Computed values

PBEsol gives TaNbMo (P3m1) a lowest optical phonon at the zone centre (negative if imaginary) of 142.2 cm⁻¹, a resistivity from phonons at 300 K (in the basal plane) of 9.740 μΩ cm, a resistivity from phonons at 300 K (along c) of 9.577 μΩ cm, an electron-phonon coupling constant λ of 0.524 and an electrons' mean free path at 300 K of 6.907 nm.
PET-OMat-S (machine-learned potential) gives GaAlN2 (P4/mmm) (-2% [001] uniaxial strain) a lowest optical phonon at the zone centre (negative if imaginary) of 211.8 cm⁻¹, a mean lattice thermal conductivity at 300 K of 19.76 W/(m K), a lattice thermal conductivity across the c axis at 300 K of 21.68 W/(m K), a lattice thermal conductivity along the c axis at 300 K of 15.92 W/(m K) and a mean lattice thermal conductivity at 300 K with a single isotope of each element of 19.89 W/(m K).
r²SCAN gives Zn3SSe2 (I-4m2) (-3% [001] uniaxial strain) a lowest optical phonon at the zone centre (negative if imaginary) of 68.08 cm⁻¹.
PBE predicts that HfZrCO (P4/mmm) has a lowest optical phonon at the zone centre (negative if imaginary) of 157.2 cm⁻¹.
PBEsol gives rock-salt CaSe (Fm-3m) (-1% biaxial strain in the (001) plane) a lowest optical phonon at the zone centre (negative if imaginary) of 175.5 cm⁻¹, a mean lattice thermal conductivity at 300 K of 16.73 W/(m K), a lattice thermal conductivity across the c axis at 300 K of 17.58 W/(m K), a lattice thermal conductivity along the c axis at 300 K of 15.03 W/(m K) and a mean lattice thermal conductivity at 300 K with a single isotope of each element of 18.24 W/(m K).
PET-OMAD-S (machine-learned potential) predicts that GaAl3N4 (P-4m2) (+2% [001] uniaxial strain) has a lowest optical phonon at the zone centre (negative if imaginary) of 172.4 cm⁻¹.
MACE-MPA-0 (machine-learned potential) predicts that MoCo2Ag (P4/mmm) has a lowest optical phonon at the zone centre (negative if imaginary) of -33.01 cm⁻¹.
rigid-ion Morse (force field) gives Ba4Zr3SnO12 (P4/mmm) ((001) biaxial strain, ε = -1%) a lowest optical phonon at the zone centre (negative if imaginary) of 65.51 cm⁻¹.
PET-OMat-S (machine-learned potential) predicts that GaBP2 (P3m1) has a lowest optical phonon at the zone centre (negative if imaginary) of 123.3 cm⁻¹.
PBEsol gives B2 IrAl (Pm-3m) ((001) biaxial strain, ε = -0.5%) a lowest optical phonon at the zone centre (negative if imaginary) of 294.7 cm⁻¹, a resistivity from phonons at 300 K (in the basal plane) of 3.538 μΩ cm, a resistivity from phonons at 300 K (along c) of 3.590 μΩ cm, an electron-phonon coupling constant λ of 0.110 and an electrons' mean free path at 300 K of 108.9 nm.
r²SCAN gives Au2PdSn (P-6m2) a lowest optical phonon at the zone centre (negative if imaginary) of 81.99 cm⁻¹.
PBEsol gives AgCuSn2 (P-3m1) a lowest optical phonon at the zone centre (negative if imaginary) of 98.15 cm⁻¹.
r²SCAN predicts that GeSi3 (P2/m) (under biaxial strain of -2.4% in the (100) plane, other dimensions fixed) has a lowest optical phonon at the zone centre (negative if imaginary) of 83.97 cm⁻¹.
PBEsol predicts that fluorite CdF2 (Fm-3m) (+2.4% biaxial strain in the (001) plane) has a lowest optical phonon at the zone centre (negative if imaginary) of 192.7 cm⁻¹.
PET-OMat-S (machine-learned potential) gives GeSiO4 (Cmmm) (+1% biaxial strain in the (001) plane) a lowest optical phonon at the zone centre (negative if imaginary) of 157.7 cm⁻¹.
PBEsol predicts that beta-strontium carbodiimide (R-3m) ((0001) biaxial strain, ε = +1.6%) has a lowest optical phonon at the zone centre (negative if imaginary) of 194.1 cm⁻¹.
SevenNet-l3i5 (machine-learned potential) predicts that α-Ti (P63/mmc) (-1.6% biaxial strain in the (0001) plane) has a lowest optical phonon at the zone centre (negative if imaginary) of 86.23 cm⁻¹.
MACE-MPA-0 (machine-learned potential) gives HfSiC2 (R3m) a lowest optical phonon at the zone centre (negative if imaginary) of 65.98 cm⁻¹.
LDA predicts that TiWCoAl5 (P4/mmm) has a lowest optical phonon at the zone centre (negative if imaginary) of 84.31 cm⁻¹.
PBEsol gives CdHgPBr (Pmm2) (+1% [010] uniaxial strain) a lowest optical phonon at the zone centre (negative if imaginary) of 51.37 cm⁻¹.
PBEsol predicts that ScYGaN3 (P3m1) has a lowest optical phonon at the zone centre (negative if imaginary) of 93.54 cm⁻¹, a mean electronic relative permittivity of 9.818, a mean linear thermal expansion coefficient at 300 K of 10.69 10⁻⁶/K, a thermal expansion coefficient across the c axis at 300 K of 10.45 10⁻⁶/K, a thermal expansion coefficient along the c axis at 300 K of 11.15 10⁻⁶/K and a mean Grüneisen parameter at 300 K of 2.180.
PBEsol gives Ba2ZnN2 (I4/mmm) a lowest optical phonon at the zone centre (negative if imaginary) of 77.20 cm⁻¹.
PBEsol predicts that Ga3AlP3As (P3m1) has a lowest optical phonon at the zone centre (negative if imaginary) of 55.54 cm⁻¹.
PBEsol gives TiWCo6 (P-6m2) a lowest optical phonon at the zone centre (negative if imaginary) of 132.3 cm⁻¹, a resistivity from phonons at 300 K (in the basal plane) of 14.61 μΩ cm, a resistivity from phonons at 300 K (along c) of 10.81 μΩ cm, an electron-phonon coupling constant λ of 0.203 and an electrons' mean free path at 300 K of 8.126 nm.